With DFT (r2SCAN), we obtain for OsSn2 (space group I4/mcm) (+3% uniaxial strain along [100]) (remark: doubtful: the cell's symmetry or starting geometry may have kept it from a lower structure) a lattice constant c of 5.672 Å, a mean distance to the nearest neighbour of 2.816 Å, a shortest distance from Os to its first shell of neighbours of 2.816 Å, a longest distance from Os to its first shell of neighbours of 2.844 Å and a mean transverse strain of -0.816 %.
With DFT (r2SCAN), we obtain for Tm3Al2 (space group P42/mnm) a volume of 24.5 Å³/atom.
With r2SCAN+rVV10, we obtain for brannerite-type MgV2O6 (space group C2/m) a mean Bader charge (Mg) of 1.78 e, a mean Bader charge (V) of 2.28 e and a mean Bader charge (O) of -1.06 e.
With r2SCAN+rVV10, we obtain for a (001)-oriented Cd1 Cl3 H3 O1 surface (space group Pnma) (H2Cl-terminated, with O beneath, from the bulk band edges) a surface ionization energy of 7.50 eV.
Calculations on Br2 Cl4 K2 Pu1 (space group C2/m) with r2SCAN+U yield an electrons per atom (filled shells, K 3p) of 6.0, a band centre from the valence band top (filled shells, K 3p) of -11.92 eV, an electrons per atom (filled shells, Pu 6d) of 2.3, an electrons per atom (filled shells, Pu 5f) of 4.9, a band centre from the valence band top (filled shells, Pu 5f) of -1.60 eV and an electrons per atom (filled shells, Br 4p) of 5.4.
With DFT (r2SCAN), we obtain for Be1 Ga1 N3 Si1 (space group Cc) a mean distance from Ga to its 4 nearest neighbours of 1.932 Å.
Calculations on Ga2 Na5 (space group R-3m) with DFT-PBEsol yield a bulk modulus of 16 GPa.
Calculations on Be1 Te4 Zn3 (space group P-43m) with G₀W₀@r2SCAN (with r2SCAN's spin-orbit coupling added) yield a calculated least direct gap by G0W0 with spin-orbit coupling of 2.88 eV and a calculated excess of the least direct gap over the band gap by G0W0 with spin-orbit coupling of 0.00 eV.
Calculations on Ce1 Nb1 O5 Tl1 (space group C2/c) with DFT (r2SCAN) yield an electrons per atom (filled shells, Tl 6s) of 1.9, a band centre from the valence band top (filled shells, Tl 6s) of -2.34 eV, an electrons per atom (filled shells, Tl 6p) of 0.5, a band centre from the valence band top (filled shells, Tl 6p) of -2.30 eV, an electrons per atom (filled shells, Ce 5d) of 1.4 and a band centre from the valence band top (filled shells, Ce 5d) of -2.77 eV.
Calculations on a-Al26.9Sr13Si6.5O28.4N25.2 with r2SCAN with HSE06's shift (remark: a learned potential made the glass) yield a calculated Tauc gap of 4.157 eV and a refractive index at 633 nm of 1.881.
Calculations on C5 Ge1 Si4 (space group Imm2) with GLLB-SC (remark: doubtful) yield a hole mass (harmonic mean over directions) of 0.634 m_e.
Calculations on Bi1 In1 S3 (space group Pnma) with r2SCAN+rVV10 yield a rms displacement along one axis at 0 K (Bi) of 0.038 Å, a rms displacement along one axis at 0 K (In) of 0.041 Å and a rms displacement along one axis at 0 K (S) of 0.052 Å.
Calculations on I4 Rb2 Te1 (space group I4/mmm) with r2SCAN+rVV10 yield a mean Bader charge (Rb) of 0.83 e, a mean Bader charge (Te) of 0.38 e and a mean Bader charge (I) of -0.51 e.
With DFT (r2SCAN), we obtain for Zr3Cu4Si4 (space group Immm) a volume of 15.2 Å³/atom.
With DFT (r2SCAN), we obtain for Ba1 C1 F2 O3 Zn1 (space group P63/m) a net moment of 0.00 μB/atom.
Calculations on Ca1 Ir1 Mn1 Si2 (space group I-4m2) with DFT (r2SCAN) yield an electrons per atom (filled shells, Mn 3d) of 5.8, a band centre from the Fermi level (filled shells, Mn 3d) of -2.81 eV, an electrons per atom (filled shells, Ir 5d) of 8.2, a band centre from the Fermi level (filled shells, Ir 5d) of -3.56 eV, an electrons per atom (filled shells, Si 3p) of 3.2 and a band centre from the Fermi level (filled shells, Si 3p) of -3.69 eV.
Calculations on Fe3Ni2Pd3 (space group Pmmm) with DFT (r2SCAN) yield a field gradient Vzz (Ni) of -1.19 ×10²¹ V/m², a field gradient's asymmetry (Ni) of 0.24, a quadrupole coupling size (Ni) of 4.66 MHz and a highest NQR line (Ni) of 2.35 MHz.
With r2SCAN+rVV10, we obtain for Cs1 I3 Li1 Tl1 (space group Cmcm) an energy of formation of -1.27 eV/atom.
Calculations on Cu1 F1 O3 P1 (space group P-1) with r2SCAN+U+rVV10 yield an energy of formation of -2.03 eV/atom.
Calculations on Cs3AgMg2Br8 (space group P-3m1) with r2SCAN+rVV10 yield a distance to the next valence band of 0.00 eV.
Calculations on SnPbSeTe (space group Pmm2) with optB88-vdW yield a volume of 33.8 Å³/atom.
Calculations on As2 La4 P1 Se1 (space group P2/m) with r2SCAN+rVV10 yield a permittivity at 633 nm (ε1) of 9.4 and a permittivity at 633 nm (ε2) of 5.6.
With DFT (r2SCAN), we obtain for In2 Y1 Zr1 (space group P4/mmm) an elastic constant (C11) of 107 GPa, an elastic constant (C12) of 63.6 GPa, an elastic constant (C13) of 62.0 GPa, an elastic constant (C33) of 117 GPa, an elastic constant (C44) of 66.9 GPa and an elastic constant (C66) of 37.3 GPa.
Calculations on Ag1 La2 Rh3 Sb4 (space group P-4m2) with DFT (r2SCAN) yield a states at Fermi level with spin-orbit coupling of 0.42 per eV per atom.